Computed values

Na2MnAlH6 (Fm-3m) by DFT-r2SCAN (remark: the magnetic order is undecided) -> total magnetic moment 4.26 μB per formula unit
MgCdZn2Sb4 (P21) by DFT-r2SCAN -> total spin moment 0.00 μB/formula unit
PtCd15Ge8Si8P32 (P-4) by r2SCANh -> total magnetic moment 0.00 μB per formula unit
chromium(III) fluoride (R-3c) by DFT-PBEsol (remark: other calculations of this phase find no net moment) -> magnetic moment 3.0 μB/formula unit
CsCl-type PdMn by DFT-PBE (remark: not the ground state) -> total spin moment per formula unit 4.44 μB
Cu4O3 (I41/amd) by DFT (LDA) (remark: other calculations of this phase find no net moment) -> total magnetic moment 0.58 μB per formula unit
WVS3Se (P3m1) by r2SCAN+rVV10 (remark: another spin order may be lower) -> net magnetic moment 0.93 μB per formula unit
Ga2AlN3 (Cmc21) by DFT-r2SCAN -> total spin moment 0.00 μB/formula unit
TaMnRuAl (F-43m) by RPBE (remark: other calculations of this phase find no net moment) -> net moment 0.96 μB/formula unit
Sc2(SeO3)3·3H2O (R3c) by DFT-r2SCAN -> total magnetic moment per formula unit 0.00 μB
YNiAl (P-62m) by DFT-r2SCAN -> total magnetic moment 0.00 μB per formula unit
Li7Ag5Se6 (P1) by DFT-r2SCAN -> net magnetic moment 0.00 μB per formula unit
CuVO4 (Imma) by r2SCAN+U+rVV10 -> total magnetic moment 0.00 μB per formula unit
FeAl2I8 (C2/m) by r2SCAN+U+rVV10 -> total moment μ_tot 0.00 μB per formula unit
Li4CoPtO6 (C2) by r2SCAN+U (remark: the magnetic order is undecided) -> total moment μ_tot 1.00 μB per formula unit
Cs2GeCl4 (Pnma) by r2SCAN+rVV10 -> magnetic moment 0.00 μB per formula unit
B1 manganese(II) oxide by LDA (VWN) (remark: not the ground state) -> magnetic moment 4.61 μB/formula unit
Nb2Au (P4/nmm) by DFT-PBEsol -> magnetic moment 0.00 μB/formula unit
Ta2WVTe8 (P3m1) by rev-vdW-DF2 (remark: doubtful; another spin order may be lower) -> total moment μ_tot 0.87 μB per formula unit
ScMnSn2 (Pbam) by DFT-r2SCAN -> net magnetic moment 3.33 μB per formula unit
3R-MoS2 (R3m) by vdW-DF3-opt2 -> net magnetic moment 0.00 μB per formula unit
PdCoNi4 (Pmmm) by PBEsol+SOC (remark: another spin order may be lower) -> magnetic moment 4.63 μB per formula unit
Ba2Mg2FeF10 (C2/m) by PBE+U (remark: another spin order may be lower) -> magnetic moment 4.00 μB per formula unit
MnFe2Ni (R-3m) by DFT-PBEsol (remark: doubtful; another spin order may be lower) -> total spin moment 2.49 μB per formula unit